According to r²SCAN, orthorhombic Rb8Na4Bi3As [Imm2, no. 44] has a directional harmonic mean hole mass ⟨1/mh*⟩⁻¹ of 0.625 m0, a modulus of rigidity (Hill average) of 7.79 GPa, a VRH Young's modulus of 19.45 GPa, a highest Γ-point phonon frequency of the simulation cell of 149.0 cm-1, a mixing energy relative to Rb2NaBi and Rb2NaAs in the P63/mmc structure of 7.304 meV per atom and a ν (Hill average) of 0.248.
According to r²SCAN, tetragonal MgZn2HgSe4 [I-4, no. 82] has a directional harmonic mean hole mass ⟨1/mh*⟩⁻¹ of 0.292 m0.
At the r²SCAN level, K2BaSnI6 [R3] (remark: doubtful) shows a directional harmonic mean hole mass ⟨1/mh*⟩⁻¹ of 1.613 m0.
At the GGA-PBEsol level, monoclinic Ba2Sc2O5 [C2/m, no. 12] (remark: doubtful) shows a directional harmonic mean hole mass ⟨1/mh*⟩⁻¹ of 1.900 m0.
According to r²SCAN, orthorhombic Na2NiCrF7 [Imma, no. 74] (remark: doubtful) has a directional harmonic mean hole mass ⟨1/mh*⟩⁻¹ of 6.866 m0.
At the r²SCAN+D3(BJ)-ATM level, monoclinic C8H10P2 [P21/c, no. 14] (at 4 GPa) (remark: doubtful) shows a directional harmonic mean hole mass ⟨1/mh*⟩⁻¹ of 2.275 m0.
According to v2-sregTM, orthorhombic Sr4Se3Te [Pmmm, no. 47] has a directional harmonic mean hole mass ⟨1/mh*⟩⁻¹ of 0.461 m0.
At the r²SCAN level, monoclinic Cs4TeSe5 [Cm, no. 8] shows a directional harmonic mean hole mass ⟨1/mh*⟩⁻¹ of 2.198 m0 and a mixing energy relative to Cs2Te3 and Cs2Se3 in the Cmc21 structure of -26.52 meV per atom.
According to r²SCAN, tetragonal YSi2TaS8 [I-4m2, no. 119] has a directional harmonic mean hole mass ⟨1/mh*⟩⁻¹ of 1.011 m0.
According to PBEsol+D3, monoclinic K2SiGeH6 [Pm, no. 6] has a directional harmonic mean hole mass ⟨1/mh*⟩⁻¹ of 2.551 m0.
At the r²SCAN+D3(BJ) level, C12H16CdN2O8 [C2/m] (remark: doubtful) shows a directional harmonic mean hole mass ⟨1/mh*⟩⁻¹ of 4.333 m0.
According to DFT-LDA, triclinic C32H30O8S2 [P-1, no. 2] has a directional harmonic mean hole mass ⟨1/mh*⟩⁻¹ of 4.922 m0.
According to rVV10, cubic LiScNiSn [F-43m, no. 216] has a directional harmonic mean hole mass ⟨1/mh*⟩⁻¹ of 0.375 m0, a modulus of rigidity (Hill average) of 61.24 GPa, a VRH Young's modulus of 149.6 GPa, an elastic stiffness coefficient c11 of 147.3 GPa and an elastic stiffness coefficient c12 of 60.74 GPa.
According to r²SCAN, Fr2KYBr6 [Fm-3m] (remark: doubtful) has a directional harmonic mean hole mass ⟨1/mh*⟩⁻¹ of 1.846 m0.
At the GGA-PBEsol level, monoclinic Ga4N3F3 [Cm, no. 8] (remark: doubtful) shows a directional harmonic mean hole mass ⟨1/mh*⟩⁻¹ of 4.358 m0.
At the HISS level, a sheet of Mn2GeBr6 [C2/m] (1 layer) shows a directional harmonic mean hole mass ⟨1/mh*⟩⁻¹ of 1.102 m0 and a highest spin moment of any atom of 4.692 Bohr magnetons.
At the r²SCAN level, tetragonal Cu2AgVTe4 [P-42m, no. 111] shows a directional harmonic mean hole mass ⟨1/mh*⟩⁻¹ of 0.454 m0, a modulus of rigidity (Hill average) of 15.10 GPa, a VRH Young's modulus of 38.45 GPa, a highest Γ-point phonon frequency of the simulation cell of 282.7 cm-1, a ν (Hill average) of 0.273 and an aggregate compressional wave velocity VP of 2.856 km s⁻¹.
According to PBEsol+D3(BJ), hexagonal NaAgS [P63/mmc, no. 194] (remark: doubtful: it relaxed to a cell whose proportions differ from the given one's by over 8%) has a directional harmonic mean hole mass ⟨1/mh*⟩⁻¹ of 0.107 m0.
According to GGA-PBEsol, Cd2Zn5S7 [R3m] has a directional harmonic mean hole mass ⟨1/mh*⟩⁻¹ of 0.522 m0.
At the DFT-LDA level, triclinic C10H6Cl2N2S2 [P-1, no. 2] (at 2 GPa) (remark: doubtful) shows a directional harmonic mean hole mass ⟨1/mh*⟩⁻¹ of 5.115 m0.
At the SCAN+rVV10 level, monoclinic Zn3Ga3SbAs2S3 [Cm, no. 8] shows a directional harmonic mean hole mass ⟨1/mh*⟩⁻¹ of 0.159 m0.
According to GGA-PBEsol, triclinic Bi2SO5 [P1, no. 1] (at 5 GPa) has a directional harmonic mean hole mass ⟨1/mh*⟩⁻¹ of 1.499 m0.
According to r²SCAN, cubic Cs2KIrBr6 [Fm-3m, no. 225] has a directional harmonic mean hole mass ⟨1/mh*⟩⁻¹ of 2.772 m0.
At the rVV10 level, orthorhombic C4H16Cl6N2Pt [Immm, no. 71] (at 8 GPa) (remark: doubtful) shows a directional harmonic mean hole mass ⟨1/mh*⟩⁻¹ of 3.281 m0.
At the SOGGA level, rhombohedral Sr3W2O9 [R-3m, no. 166] (remark: doubtful) shows a directional harmonic mean hole mass ⟨1/mh*⟩⁻¹ of 1.392 m0.
According to r²SCAN, TeSe3O12 [P2] has a directional harmonic mean hole mass ⟨1/mh*⟩⁻¹ of 2.185 m0, a highest Γ-point phonon frequency of the simulation cell of 780.3 cm-1 and a mixing energy relative to TeO3 and SeO3 in the Pnna structure of 9.475 meV per atom.
At the rVV10 level, triclinic C18H12N4 [P-1, no. 2] (at 2 GPa) shows a directional harmonic mean hole mass ⟨1/mh*⟩⁻¹ of 0.533 m0.
At the r²SCAN level, monoclinic GeSiO4 [P21/c, no. 14] shows a directional harmonic mean hole mass ⟨1/mh*⟩⁻¹ of 1.283 m0.
At the TM level, orthorhombic Na2GeBr2Cl2 [Cmmm, no. 65] shows a directional harmonic mean hole mass ⟨1/mh*⟩⁻¹ of 1.102 m0.
At the GGA-PBEsol level, rhombohedral Sn4S7Se [R3m, no. 160] (remark: doubtful) shows a directional harmonic mean hole mass ⟨1/mh*⟩⁻¹ of 0.983 m0.
According to HLE16, trigonal Hf4ZrS6Se4 [P3m1, no. 156] (at 0.5 GPa) has a directional harmonic mean hole mass ⟨1/mh*⟩⁻¹ of 0.411 m0.
According to r²SCAN, orthorhombic Ga4AlAsP4 [Imm2, no. 44] (+4.5% shear strain between [100] and [010]) has a directional harmonic mean hole mass ⟨1/mh*⟩⁻¹ of 0.240 m0, an elastic strain energy of 5.054 meV per atom and a stress in shear of 1.739 GPa.